Formula  Space group  Theory  Result
C7Si5  Pm  PET-MAD-S 1.6 (machine-learned potential)  unit-cell volume (12 atoms) 112.0 Å³; volume per atom 9.332 Å³
Pt₂Al₃  P3̄m1, #164  rev-vdW-DF2  volume of the unit cell (Z = 1) 80.55 Å³; volume per atom 16.11 Å³
3R-TaS₂  -  rev-vdW-DF2  conventional cell volume (hexagonal axes, 9 atoms) 174.1 Å³; volume per atom 19.34 Å³
TiV3  P4/nmm  DFT (r2SCAN)  cell volume V 117.7 Å³; number of formula units Z 2